Simulation summary

When PtAg3Cu4 in Pmm2, No. 25 (biaxially strained by +1.5% in the (100) plane) is calculated with DFT (PBEsol), the density of states within about 0.2 eV of the Fermi energy is 0.246 states/eV per atom, the strain energy Es is 2.423 meV/atom and the avg. in-plane stress (+ = tension) is 1.852 GPa.
When Sr2Cd4AlInSi2 in C2, No. 5 (at a pressure of 1 GPa) is calculated with r2SCAN meta-GGA, the density of states within about 0.2 eV of the Fermi energy is 0.213 states/eV per atom.
When ordered LaIn0.5Al0.5 in P4/mmm, No. 123 is calculated with r²SCAN+D3(BJ), the density of states within about 0.2 eV of the Fermi energy is 0.422 states/eV per atom and the mean Fermi speed is 4.032 10⁵ m/s.
When famatinite (Cu3SbS4) (biaxially strained by +0.8% in the (100) plane) is calculated with r2SCAN meta-GGA, the density of states within about 0.2 eV of the Fermi energy is 0.152 states/eV per atom, the strain energy Es is 0.629 meV/atom and the avg. in-plane stress (+ = tension) is 0.640 GPa.
We ran HSE06 hybrid DFT on ScZrLiZn in P4mm, No. 99 and found that its density of states within about 0.2 eV of the Fermi energy is 0.545 states/eV per atom and its mean Fermi speed is 1.907 10⁵ m/s.
When Pd3PtGe4 in Pm, No. 6 is calculated with GAM, the density of states within about 0.2 eV of the Fermi energy is 0.264 states/eV per atom.
We ran HSE06+D3(BJ) on niobium(IV) oxide in R3m, No. 160 and found that its density of states within about 0.2 eV of the Fermi energy is 0.586 states/eV per atom and its mean Fermi speed is 2.805 10⁵ m/s.
We ran MS-PBEl on a (0001)-oriented surface of Sc4Co2Cu in R-3m, No. 166 (21.1 Å thick) and found that its density of states within about 0.2 eV of the Fermi energy is 0.717 states/eV per atom.
When VRh2Ni in P4/mmm, No. 123 is calculated with GAM, the density of states within about 0.2 eV of the Fermi energy is 1.045 states/eV per atom and the mean Fermi speed is 2.386 10⁵ m/s.
We ran optB86b-vdW on InPd6Te in P4/mmm and found that its density of states within about 0.2 eV of the Fermi energy is 0.535 states/eV per atom.
We ran DFT (PBEsol) on Sc3VO6 in R3 and found that its density of states within about 0.2 eV of the Fermi energy is 0.574 states/eV per atom, its spin polarization near the Fermi level is 100 % and its largest on-site spin moment is 1.694 μB.
When a (010)-oriented film of Nb3Mo2Ru (≈14-Å-thick layer, film plane {110} in the underlying cubic frame, outermost Ru exchanged for Pt) is calculated with rev-vdW-DF2 (remark: doubtful), the density of states within about 0.2 eV of the Fermi energy is 0.729 states/eV per atom.